DFT results

[HSEsol] Ag2ZnO2 (I4/mmm, #139): unit-cell volume (Z = 4) = 404.4 Å³